First-principles data

Boltzmann equation in r2SCAN predicts that body-centered orthorhombic beryllium hydride has a share of the lattice thermal conductivity that is tunnelling between modes in r2SCAN at 300 K of 3.67 %, a ratio of the best direction's lattice thermal conductivity to the worst's at 300 K by the Boltzmann equation in r2SCAN of 1.65, a lattice thermal conductivity in its worst direction at 300 K by the Boltzmann equation in r2SCAN of 11.11 W/(m K), a mean width of the phonons, as a share of their frequency, in r2SCAN at 300 K of 2.5 % and a mean lattice thermal conductivity at 300 K by the Boltzmann equation in r2SCAN of 15.28 W/(m K). Boltzmann equation in r2SCAN predicts that NiVO4 [C2/m] has a share of the lattice thermal conductivity that is tunnelling between modes in r2SCAN at 300 K of 6.30 % and a mean width of the phonons, as a share of their frequency, in r2SCAN at 300 K of 2.7 %.